DFT results

Fe2Co3Ir2 in C2/m, monoclinic by r2SCAN => volume per atom 12.3 Å3/atom
lithium nitride in P6/mmm, hexagonal by r2SCAN => energy above the hull (EAH) 0.0 meV per atom, cohesive energy 2.83 eV atom⁻¹, theoretical density 1.33 g/cc [observed: density 1.27 g/cm³ (hexagonal, 298 K)]
double perovskite Ba2SmSbO6 by HSE06 => optical permittivity ε_opt 3.83, optical refractive index 1.96, double refraction 0.000, sub-gap reflectivity R 0.105, high-frequency polarizability α_∞ 18.0 Å³ per formula unit
Ti3In2Se6 in C2/m, monoclinic by MACE-MPA-0 (machine-learned potential) => Hill shear modulus 21.29 GPa, polycrystalline Young's modulus (Hill) 51.69 GPa, Voigt-Reuss-Hill Poisson ratio ν_VRH 0.214, longitudinal sound speed in the polycrystalline material 3.300 km/s, transverse acoustic velocity v_T in polycrystalline form 1.991 km/s, Θ_D (elastic) 227.8 K
GdTl3 in Pm-3m, cubic by r2SCAN => L* (CIELAB colour) 88, redness (a*) -1, b* 7, metric chroma C*_ab 8
PbFeO(BO3) in Pnma by RPBE => E_f -1.54 eV atom⁻¹
Pm-3m Fe4N(111) on Fm-3m Rb2S(111) by r²SCAN+rVV10 with HSE06 band edges (remark: this method failed a lab check: a barrier's change between two metals on one substrate) => Φ_Bn 2.45 eV, Φ_Bp 0.51 eV
Rb2K5O2I3 in I4/mmm by r²SCAN+rVV10 => electron effective mass 0.36 mₑ
Sc3Hf5N8 in R-3m, rhombohedral by r2SCAN => volume per atom 11.5 Å3/atom
RbBe2P3O10 in C2/c, monoclinic by r2SCAN => specific isochoric heat capacity c_v at T = 298 K 0.667 J/g·K
4H-SiC in P63mc, vacancy of Si next to interstitial H by r2SCAN (remark: v_Si–H_i(+1) can rearrange into a lower defect; v_Si–H_i can rearrange into a lower defect; at or just beyond a band edge in HSE06) => donor level (+/0) above E_v -0.19 eV
BaCoNpO5 in C2/c, monoclinic by r²SCAN+U => E_f -2.79 eV atom⁻¹
Sc6Cu5 in Immm by r2SCAN => width of the energy range where the principal components of Re ε differ in sign 0.00 eV, average interband ε₂ between 800 and 2500 nm 40
MgCdSn2P4 in I-4, (114) surface by r2SCAN => surface energy σ 0.84 J m-2
MgRuNi2C in P4/mmm by PBEsol (remark: doubtful: the average over energy may be far from the value at the Fermi level itself, and can even change the other way) => average DOS within approximately ±0.4 eV of the Fermi level 0.486 states/eV per atom
HfZrB in P2/m, monoclinic, ε_biax = +1.6% in the (001) plane by r2SCAN => distance from Zr to its farthest first-shell neighbor 3.278 Å, relative change in the (001) interplanar spacing -0.841 %
Mg2Pt8As in P4/mmm, tetragonal by r2SCAN => volume-normalized absorption cross section of a small nanosphere in water (400–700 nm) 12 μm²/μm³, volume-normalized absorption cross section of a small nanosphere in water (700–1350 nm) 3.3 μm²/μm³
CuInHfS4 in Imma, orthorhombic, F_S defect, Wyckoff site 8h, x = 0, y = 0.01, z = 0.25, growth conditions giving the lowest defect formation energy by r²SCAN with HSE06 band edges (remark: further charges may be stable) => formation energy in the +1 charge state with the Fermi level at the valence band maximum -0.38 eV, formation energy in the 0 charge state with the Fermi level at the valence band maximum 0.91 eV
BeAs2 in C2/c, monoclinic, Ge_As defect, on the 8f position with (x, y, z) = (0.24, 0.31, 0.25) by DD-RSH-CAM => acceptor level (0/-) above E_v 0.03 eV, acceptor level (0/-) below E_c 0.98 eV
zinc aluminate spinel in Fd-3m, cubic by PBEsol => computed E_g (direct) 3.926 eV
Zr4SiC2P in P-6m2 by PET-OMAD-S (machine-learned potential) => E_f -1.03 eV atom⁻¹
ZrS3 in Cmcm by HSE06 + SOC => undoped Seebeck coefficient at 900 K in the density-of-states scattering model -866 μV/K
K2AcReN4 in I-4 by r2SCAN => E_f -0.71 eV atom⁻¹
RbKNa2SeS in Imm2, orthorhombic by r2SCAN => max. Γ phonon freq. (computed cell) 228.7 cm-1, energy relative to the composition-weighted average of RbKNa2Se2 and RbKNa2S2 in their P4mm forms 3.885 meV per atom